N12 gives rhombohedral Sn2SeTe [R-3m] a unit cell volume (hexagonal axes) of 696.0 Å³ and a number of atoms in the cell of 24.
PET-OMAD-S (machine-learned potential) predicts that Ca3Ag2Zn [P2/m] has a unit-cell volume of 143.9 Å³ and a number of formula units Z of 1.
vdW-DF predicts that rhombohedral Mg4ZnSe5 [R-3m] has a unit-cell volume (hexagonal axes) of 652.7 Å³ and a number of atoms in the cell of 30.
r2SCAN predicts that cubic MgCuAgAu [F-43m] has a cell volume of 252.8 Å³ and a number of formula units Z of 4.